First-principles data

Crystal; Space group; Method; Remark; Bulk over shear modulus; Longitudinal sound speed [km/s]; Transverse sound speed [km/s]; Mean sound speed [km/s]; Debye temperature [K]; Minimum lattice thermal conductivity [W/(m K)]
FeTi3S6; #163; r²SCAN; -; 1.67; 5.99; 3.46; 3.84; 436; 1.0
Ba2In2SnBi4; #12; r²SCAN+rVV10; metallic, and in good metals electrons carry most of the heat; 2.21; 2.51; 1.34; 1.49; 137; 0.27
La8Au2Ga; C2/m; r²SCAN; metallic, and in good metals electrons carry most of the heat; 2.20; 2.75; 1.47; 1.64; 155; 0.32
LuZn12; #139; r²SCAN; metallic, and in good metals electrons carry most of the heat; 1.59; 4.65; 2.72; 3.01; 365; 0.93